Simulation summary

Within GW (G₀W₀@r²SCAN), BT2 (C2/m) is found to have a quasiparticle renormalization factor Z at the VBM of 0.73 and a quasi-particle pole strength at the conduction band bottom of 0.75.

zirconium bismuth antimonide (Zr2BiSb) (P63/mmc) was studied in r²SCAN+rVV10, where its occupation n_5s per Sb atom equals 1.5, its occupied Sb 5s band centre relative to EF equals -10.34 eV, its occupation n_5p per Sb atom equals 3.7 and its occupied Sb 5p band centre relative to EF equals -3.68 eV.

The In vacancy (VIn) in 2H-indium monoarsenide was studied in HSE06, where its (+1/0) charge transition level above the VBM equals 0.47 eV and its donor ionization energy (+1/0) equals 0.00 eV.

scandium telluride (ScTe4) (P4/mcc) was studied in PBEsol+SOC, where its a-axis plasma energy equals 3.8 eV and its plasma energy along the c axis equals 0.79 eV.

the intermetallic Mg3Fe8Cd(01-15) surface (R3m) was studied in r2SCAN, where its E_surf equals 1.63 J/m^2.

Within r²SCAN+rVV10, CsN3(112) (I4/mcm) covered by NbSe2(0001) (P63/mmc) (remark: this method failed a lab check: work of separation) is found to have a work of separation of 0.277 J/m^2.

Within r²SCAN+SOC, holes in Bi10O12(SeO4)3 (C2) (remark: The holes are so heavy that they may hop rather than move in bands, which the calculation assumes) is found to have a highest power factor normalised by the relaxation time at 300 K of 5.9 ×10¹⁰ W/(m K² s), a highest power factor normalised by the relaxation time at 600 K of 7.1 ×10¹⁰ W/(m K² s) and a highest power factor normalised by the relaxation time at 900 K of 7.8 ×10¹⁰ W/(m K² s).

Within r²SCAN+rVV10 shifted to the HSE06 gap, cesium potassium lutetium arsenide (Cs2KLuAs2) (Ibam) is found to have a calculated absorption onset energy minus bandgap of 0.12 eV, an energy at which direct absorption first reaches 10 per micrometre of 2.71 eV, a coefficient of direct absorption for 589 nm light of 2.2 per μm and a photovoltaic efficiency limit of a 0.5 μm film from direct optical transitions of 21.9 %.

Within HSE06, copper zirconium sulfide (CuZrS3) (P21/m) is found to have a calculated electronic band gap of 0.84 eV.

intermetallic Zr4CuZn (P4/mmm) was studied in r2SCAN, where its modulus of rigidity equals 43.6 GPa, its modulus of elasticity equals 115 GPa, its Poisson's coefficient ν equals 0.32, its crystallographic density Dx equals 6.89 g cm⁻³, its hydrostatic bulk modulus equals 108 GPa and its universal elastic anisotropy index equals 0.99.

Within DD-RSH-CAM, Se vacancy in Sc2Se3 (Fddd) (site 16e at 0.37 0.12 0.12) (remark: further charges may be stable) is found to have a (+2/+1) charge transition level above the VBM of 1.65 eV, a (+2/+1) charge transition level below the CBM of 0.06 eV, a (+1/0) charge transition level above the VBM of 1.70 eV and a donor ionization energy (+1/0) of 0.02 eV.

Within r²SCAN+rVV10, SeS2 (C2) is found to have an energy offset between the first and second valence bands of 0.74 eV.

Within r²SCAN+rVV10 with HSE06 band edges, a C-on-F antisite (CF) in Sc2CF2 (P-3m1) (under the most favorable growth conditions for the defect) (remark: further charges may be stable) is found to have a charge-state +2 formation energy (EF at the VB maximum) of 0.35 eV, a charge-state +1 formation energy (EF at the VB maximum) of 1.25 eV, a charge-state -2 formation energy (EF at the VB maximum) of 6.17 eV and a charge-state -3 formation energy (EF at the VB maximum) of 7.12 eV.

A (11-2)-oriented surface of barium zinc arsenide (Ba3Zn2As4) (C2/m) was studied in r²SCAN+rVV10, where its E_surf equals 0.66 J/m^2.

Within r2SCAN, BaAg6In12 (R-3m) is found to have an ε″ (interband, 3 eV) of 6.9 and an ε″ (interband, 5 eV) of 1.8.

SnF3(100) (Fm-3m) covered by KMgF3(100) (Pm-3m) was studied in r²SCAN+rVV10, where its work of separation equals 0.449 J/m^2, its minimum distance across the interface d_min equals 2.01 Å and its interfacial dipole shift equals -0.0847 eV.

magnesium palladium iridium oxide (MgPdIr2O6) (Cmmm) was studied in r2SCAN, where its 11 component of the elastic stiffness tensor in Voigt notation equals 325 GPa, its 12 component of the elastic stiffness tensor in Voigt notation equals 155 GPa, its 13 component of the elastic stiffness tensor in Voigt notation equals 126 GPa, its 22 component of the elastic stiffness tensor in Voigt notation equals 328 GPa, its 23 component of the elastic stiffness tensor in Voigt notation equals 138 GPa and its 33 component of the elastic stiffness tensor in Voigt notation equals 390 GPa.

Within HISS, a (100)-oriented surface of calcium magnesium antimonide (CaMgSb2) (Pmmn) (6.5 Å thick film) is found to have a workfunction of 4.43 eV.

The neutral Mg vacancy (VMg) in intermetallic GdMgAg (P-62m) (in the magnesium-rich limit) was studied in r2SCAN (remark: ends as Ag on Mg's site beside a vacancy of Ag), where its unrelaxed defect formation energy equals 1.57 eV and its total moment difference (final − initial) equals 0.3 μ_B.

Au2SeS (Cm) (T/K = 600) was studied in r²SCAN+rVV10, where its cubic anharmonic force as a percentage of the harmonic force at classical thermal displacements equals 26, its 4ph percentage of the scattering rate of heat-carrying modes equals 22 and its percentage of lattice thermal conductivity from wave-like tunnelling equals 1.

Within r²SCAN+rVV10, sodium manganese selenide (Na2MnSe2) (Ibam) is found to have a Bader volume averaged over Na sites of 10.1 Å3, a Bader volume averaged over Mn sites of 14.1 Å3 and a Bader volume averaged over Se sites of 41.7 Å3.

intermetallic Sr3Cu2Sn2 (Immm) was studied in PET-MAD-S 1.6 (machine-learned potential), where its GH equals 18.26 GPa, its Hill Young's modulus EH equals 47.28 GPa, its νH equals 0.295, its longitudinal wave velocity of the polycrystalline aggregate equals 3.532 km/s, its transverse wave speed cT in a polycrystalline solid equals 1.906 km/s and its Debye characteristic temperature from elastic data equals 204.7 K.

intermetallic ZrPd9Bi2 (P4/mmm) was studied in r2SCAN, where its 450 nm reflectance equals 57 %, its 550 nm reflectance equals 61 %, its 633 nm reflectance equals 61 % and its 650 nm reflectance equals 61 %.

Within r²SCAN+rVV10, amorphous Zn60Ga40 oxide (remark: a learned potential made the glass) is found to have a mass density ρm of 5.31 g cm⁻³.